r²SCAN run on HfO2/crystalline Pt3Ti interface (remark: a learned potential made the glass) finished: work function of the metal surface exposed by separating the interface = 4.373 eV, W_sep (unrelaxed) = 3.269 J/m²
r²SCAN run on CaCd on amorphous HfO2 (remark: a learned potential made the glass) finished: work function of the metal surface exposed by separating the interface = 2.81 eV, W_sep (unrelaxed) = 2.58 J/m²
r²SCAN run on Ir3Zr on amorphous Al2O3 (remark: a learned potential made the glass) finished: work function of the metal surface exposed by separating the interface = 3.940 eV, W_sep (unrelaxed) = 2.346 J/m²
r²SCAN run on crystalline Mo3WN4 on amorphous Al2O3 with 7 O/nm² between them (remark: a learned potential made the glass) finished: work function of the metal surface exposed by separating the interface = 4.970 eV